## U3Ni3Sn4 (space group I-43d)
r2SCAN results
energy above the ground-state hull: 0.0 meV/atom
atomisation energy per atom: 4.70 eV/atom
Fermi-level density of states: 0.95 per eV per atom
band value of the electronic specific heat coefficient: 22.5 mJ/(mol K²)
mass density: 10.78 g cm⁻³
DFT+SOC formation energy: -0.372 eV/atom
measured: Sommerfeld coefficient 276 mJ/(mol K²) (Y3Au3Sb4 type)

## orthorhombic MgGaAs (space group Cmcm, No. 63)
r2SCAN results
energy above the ground-state hull: 108 meV/atom
atomisation energy per atom: 2.91 eV/atom
Fermi-level density of states: 0.13 per eV per atom
band value of the electronic specific heat coefficient: 0.90 mJ/(mol K²)
mass density: 4.57 g cm⁻³

## tetragonal CoRh4Zn2Ge (space group P4/mmm, No. 123)
r2SCAN results
energy above the ground-state hull: 48 meV/atom
atomisation energy per atom: 4.55 eV/atom
Fermi-level density of states: 0.25 per eV per atom
band value of the electronic specific heat coefficient: 4.72 mJ/(mol K²)
mass density: 10.57 g cm⁻³

## monoclinic LaMg11Pt (space group C2/m, No. 12)
r2SCAN results
energy above the ground-state hull: 25 meV/atom
atomisation energy per atom: 2.42 eV/atom
Fermi-level density of states: 0.49 per eV per atom
band value of the electronic specific heat coefficient: 14.9 mJ/(mol K²)
mass density: 3.41 g cm⁻³
DFT+SOC formation energy: -0.227 eV/atom

## rhombohedral Ca3Ni8Au (space group R3m, No. 160)
r2SCAN results
energy above the ground-state hull: 102 meV/atom
atomisation energy per atom: 4.03 eV/atom
Fermi-level density of states: 0.71 per eV per atom
band value of the electronic specific heat coefficient: 19.9 mJ/(mol K²)
mass density: 7.56 g cm⁻³
DFT+SOC formation energy: -0.121 eV/atom

## lacunar spinel GaV4Se8 (space group F-43m, No. 216)
r2SCAN results
energy above the ground-state hull: 1 meV/atom
atomisation energy per atom: 4.13 eV/atom
Fermi-level density of states: 0.06 per eV per atom
band value of the electronic specific heat coefficient: 1.9 mJ/(mol K²)
mass density: 5.66 g cm⁻³

## tetragonal Eu2ZnN2 (space group I4/mmm, No. 139)
r2SCAN results
energy above the ground-state hull: 0.0 meV/atom
atomisation energy per atom: 4.00 eV/atom
Fermi-level density of states: 0.83 per eV per atom
band value of the electronic specific heat coefficient: 9.80 mJ/(mol K²)
mass density: 7.85 g cm⁻³

## hexagonal ScMoC2 (space group P6_3/mmc, No. 194)
r2SCAN results
energy above the ground-state hull: 6 meV/atom
atomisation energy per atom: 6.68 eV/atom
Fermi-level density of states: 0.69 per eV per atom
band value of the electronic specific heat coefficient: 6.48 mJ/(mol K²)
mass density: 6.18 g cm⁻³

## monoclinic MgCuAl3 (space group P2_1/m, No. 11)
r2SCAN results
energy above the ground-state hull: 75 meV/atom
atomisation energy per atom: 3.36 eV/atom
Fermi-level density of states: 0.31 per eV per atom
band value of the electronic specific heat coefficient: 3.65 mJ/(mol K²)
mass density: 3.50 g cm⁻³

## orthorhombic Ag6Zn6Sn (space group Immm, No. 71)
r2SCAN results
energy above the ground-state hull: 43 meV/atom
atomisation energy per atom: 2.26 eV/atom
Fermi-level density of states: 0.25 per eV per atom
band value of the electronic specific heat coefficient: 7.5 mJ/(mol K²)
mass density: 8.92 g cm⁻³
DFT+SOC formation energy: -0.002 eV/atom

## orthorhombic TiFe6Si5 (space group Immm, No. 71)
r2SCAN results
energy above the ground-state hull: 0.0 meV/atom
atomisation energy per atom: 5.04 eV/atom
Fermi-level density of states: 0.04 per eV per atom
band value of the electronic specific heat coefficient: 1.1 mJ/(mol K²)
mass density: 6.90 g cm⁻³

## orthorhombic CoAsP (space group Pmn2_1, No. 31)
r2SCAN results
energy above the ground-state hull: 55 meV/atom
atomisation energy per atom: 4.02 eV/atom
Fermi-level density of states: 0.27 per eV per atom
band value of the electronic specific heat coefficient: 1.89 mJ/(mol K²)
mass density: 6.45 g cm⁻³

## orthorhombic Y2ZnGe3 (space group Pnma, No. 62)
r2SCAN results
energy above the ground-state hull: 4 meV/atom
atomisation energy per atom: 4.29 eV/atom
Fermi-level density of states: 0.17 per eV per atom
band value of the electronic specific heat coefficient: 2.40 mJ/(mol K²)
mass density: 6.09 g cm⁻³

## tetragonal Y3Pd2Al (space group P4/mmm, No. 123)
r2SCAN results
energy above the ground-state hull: 42 meV/atom
atomisation energy per atom: 4.76 eV/atom
Fermi-level density of states: 0.58 per eV per atom
band value of the electronic specific heat coefficient: 8.22 mJ/(mol K²)
mass density: 6.31 g cm⁻³

## TiTa2Mo6 (space group P-31m)
r2SCAN results
energy above the ground-state hull: 60 meV/atom
atomisation energy per atom: 6.16 eV/atom
Fermi-level density of states: 0.64 per eV per atom
band value of the electronic specific heat coefficient: 13.68 mJ/(mol K²)
mass density: 11.28 g cm⁻³
DFT+SOC formation energy: -0.118 eV/atom

## orthorhombic Y4ZnSn3 (space group Pmm2, No. 25)
r2SCAN results
energy above the ground-state hull: 63 meV/atom
atomisation energy per atom: 4.22 eV/atom
Fermi-level density of states: 0.62 per eV per atom
band value of the electronic specific heat coefficient: 11.68 mJ/(mol K²)
mass density: 6.02 g cm⁻³
DFT+SOC formation energy: -0.750 eV/atom

## tetragonal LaNiSb2 (space group P4/nmm, No. 129)
r2SCAN results
energy above the ground-state hull: 43 meV/atom
atomisation energy per atom: 4.27 eV/atom
Fermi-level density of states: 0.66 per eV per atom
band value of the electronic specific heat coefficient: 6.28 mJ/(mol K²)
mass density: 7.43 g cm⁻³
DFT+SOC formation energy: -0.852 eV/atom

## monoclinic Fe3Co5 (space group C2, No. 5)
r2SCAN results
energy above the ground-state hull: 33 meV/atom
atomisation energy per atom: 4.84 eV/atom
Fermi-level density of states: 0.57 per eV per atom
band value of the electronic specific heat coefficient: 10.64 mJ/(mol K²)
mass density: 8.49 g cm⁻³

## tetragonal CeY4N5 (space group I4/m, No. 87)
r2SCAN results
energy above the ground-state hull: 9 meV/atom
atomisation energy per atom: 6.34 eV/atom
Fermi-level density of states: 0.49 per eV per atom
band value of the electronic specific heat coefficient: 11.6 mJ/(mol K²)
mass density: 6.28 g cm⁻³

## Gd11Ni4In9 (space group Cmmm)
r2SCAN results
energy above the ground-state hull: 0.0 meV/atom
atomisation energy per atom: 4.09 eV/atom
Fermi-level density of states: 0.45 per eV per atom
band value of the electronic specific heat coefficient: 25.4 mJ/(mol K²)
mass density: 8.59 g cm⁻³

## LaCu3Ni4O12 (space group Im-3)
r2SCAN+U results
energy above the ground-state hull: 0.0 meV/atom
Fermi-level density of states: 0.17 per eV per atom
band value of the electronic specific heat coefficient: 8.0 mJ/(mol K²)
mass density: 6.58 g cm⁻³

## hexagonal Ta2Ni3Al (space group P6_3/mmc, No. 194)
r2SCAN results
energy above the ground-state hull: 37 meV/atom
atomisation energy per atom: 5.96 eV/atom
Fermi-level density of states: 0.97 per eV per atom
band value of the electronic specific heat coefficient: 13.74 mJ/(mol K²)
mass density: 11.82 g cm⁻³
DFT+SOC formation energy: -0.387 eV/atom

## La2TiIr3Si4 (space group P-4m2)
r2SCAN results
energy above the ground-state hull: 76 meV/atom
atomisation energy per atom: 6.25 eV/atom
Fermi-level density of states: 0.68 per eV per atom
band value of the electronic specific heat coefficient: 16.1 mJ/(mol K²)
mass density: 9.26 g cm⁻³
DFT+SOC formation energy: -0.987 eV/atom

## orthorhombic RbLiGaF6 (space group Imma, No. 74)
r2SCAN results
energy above the ground-state hull: 97 meV/atom
atomisation energy per atom: 3.80 eV/atom
Fermi-level density of states: 0.18 per eV per atom
band value of the electronic specific heat coefficient: 3.69 mJ/(mol K²)
mass density: 3.67 g cm⁻³